Simulation summary

Crystal & Symmetry & Functional & Result \\
\hline
orthorhombic palladium monosilicide & - & PET-OMat-S (machine-learned potential) & unit cell volume 120.5 Å³; number of atoms in the cell 8; volume per atom 15.06 Å³ \\
orthorhombic Fe-Co compound Fe$_3$Co$_7$ & Amm2 & SevenNet-0 (machine-learned potential) & volume of the conventional unit cell 219.8 Å³; number of atoms in the cell 20 \\